DFT results

CuClF (Pmmn) was studied in r²SCAN+rVV10, where its m_e* along a equals 11 m_0, its m_e* along c equals 23 m_0 and its effective electron mass in the b direction equals 32 m_0. Within r2SCAN, YCd4O(BO3)3 (Cm, #8) is found to have an effective electron mass in the b direction of 0.38 m_0, an electron eff. mass (14° off the (100) normal) of 0.39 m_0 and a conduction-band effective mass at 14° from the c axis of 0.45 m_0. RbPu2Br7 (Cmmm, #65) was studied in r²SCAN+rVV10, where its effective electron mass in the b direction equals 2.9 m_0 and its m_e* along a equals 7.4 m_0. Within r²SCAN+rVV10, Cs2RhVS4 (Fddd, #70) is found to have a m_e* along a of 12 m_0. Within r²SCAN+rVV10, C8H11Cl2CuN2 (P-1, #2) is found to have a conduction-band effective mass at 5° from the c axis of 3.9 m_0, an electron effective mass m_e* at 10° from a of 11 m_0 and an electron effective mass perpendicular to the ac plane of 41 m_0. Within r²SCAN+rVV10, C5H5ClN2 (P2_1/c, #14) is found to have an effective electron mass in the b direction of 1.4 m_0, a conduction-band effective mass at 8° from the c axis of 4.3 m_0 and an electron eff. mass (8° off the (100) normal) of 7.8 m_0. Within r²SCAN+rVV10, Cs4HgAs2 (R-3m) is found to have an electron eff. mass (ab plane) of 0.32 m_0 and a m_e* along c of 0.29 m_0. Within r2SCAN, Eu2GeB2O8 (Pbcn, #60) is found to have an effective electron mass in the b direction of 12 m_0, a m_e* along c of 16 m_0 and a m_e* along a of 26 m_0. PbNiTeO6 (P-31c) was studied in r²SCAN+U, where its electron eff. mass (ab plane) equals 0.25 m_0 and its m_e* along c equals 0.29 m_0. Within r²SCAN+rVV10, Hg3(BO3)2 (R-3c, #167) is found to have an electron eff. mass (ab plane) of 1.1 m_0 and a m_e* along c of 2.1 m_0. Sr3CoPtO6 (C2/c, #15) was studied in r²SCAN+U, where its m_e* (11° from c*) equals 1.7 m_0, its electron effective mass m_e* at 11° from a equals 12 m_0 and its effective electron mass in the b direction equals 16 m_0. Cs5H3At2 (C2/m) was studied in r²SCAN+rVV10, where its electron effective mass m_e* at 12° from a equals 0.53 m_0, its effective electron mass in the b direction equals 0.62 m_0 and its m_e* (12° from c*) equals 1.5 m_0. Within r²SCAN+U+rVV10, CsKVCl6 (Cm, #8) is found to have an effective electron mass in the b direction of 1.6 m_0, a m_e* along c of 6.7 m_0 and a m_e* along a of 18 m_0. Y3CmV4O16 (C222, #21) was studied in r2SCAN, where its m_e* along a equals 0.99 m_0, its effective electron mass in the b direction equals 1.3 m_0 and its m_e* along c equals 1.4 m_0. MnS3O9 (Cc, #9) was studied in r²SCAN+U, where its m_e* along c equals 5.7 m_0 and its electron effective mass perpendicular to the bc plane equals 47 m_0. Mg2TeSe (P3m1, #156) was studied in r²SCAN+rVV10, where its electron eff. mass (ab plane) equals 0.24 m_0 and its m_e* along c equals 0.22 m_0.